We ran MACE-MPA-0 (machine-learned potential) on Ga3AsSb2 (space group No. 44) and found that its volume of the conventional unit cell (Z = 2) is 332.5 Å³.
When Bi2Sc2STe5 (space group No. 160) is calculated with r²SCAN+rVV10, the cell volume V (hexagonal axes) is 925.5 Å³ and the number of formula units Z is 3.
When EuBeSi (space group I41md) is calculated with DFT-r2SCAN, the cell volume is 231.6 Å³ and the number of atoms in the cell is 12.
We ran r²SCAN+rVV10 on tetraindium tritelluride (In4Te3) (space group No. 58) and found that its unit cell volume is 898.5 Å³, its number of formula units Z is 4 and its volume per atom is 32.09 Å³.
We ran DFT-r2SCAN on the Cr-Co-Ga compound CrCo6Ga5 (space group No. 65) and found that its cell volume (Z = 2) is 279.6 Å³.
When Nb5As6 (niobium arsenide) (space group No. 187) is calculated with DFT-r2SCAN, the unit-cell volume (Z = 1) is 200.9 Å³.
We ran optB88-vdW on the W-Mo-Sn compound W6MoSn (space group No. 200) and found that its cell volume (Z = 1) is 133.0 Å³.
We ran DFT-r2SCAN on Y2Ru3 (space group Cmce) and found that its volume of the conventional unit cell is 399.6 Å³ and its number of formula units Z is 4.
We ran rev-vdW-DF2 on W2MoReTe8 (tungsten molybdenum rhenium telluride) (space group No. 25) and found that its unit cell volume is 304.9 Å³, its number of atoms in the cell is 12 and its volume per atom is 25.41 Å³.
We ran DFT (LDA) on B2 PdAl and found that its unit cell volume is 27.44 Å³, its number of atoms in the cell is 2 and its volume per atom is 13.72 Å³.
We ran SG4 on ordered BaHf0.5Zr0.5Sn2O7 (space group No. 5) and found that its unit cell volume is 701.2 Å³ and its number of atoms in the cell is 44.
When Ta2MoN3 (tantalum molybdenum nitride) (space group No. 155) is calculated with PET-MAD-S 1.6 (machine-learned potential), the unit cell volume (hexagonal axes, Z = 3) is 189.4 Å³.
When PbSnSeTe (space group P2/m) is calculated with GAM, the cell volume is 275.7 Å³ and the number of formula units Z is 2.
We ran MACE-MPA-0 (machine-learned potential) on HfRh2Cu (space group P4/mmm) and found that its unit-cell volume is 59.53 Å³ and its number of formula units Z is 1.
When BeCd4Zn3O8 (space group Pm) is calculated with MACE-MPA-0+D3(BJ) (machine-learned potential), the unit cell volume (16 atoms) is 212.8 Å³.
When the Ti-Nb-Ni compound Ti2Nb4Ni9 (space group No. 8) is calculated with DFT-PBEsol, the unit-cell volume is 387.3 Å³ and the number of atoms in the cell is 30.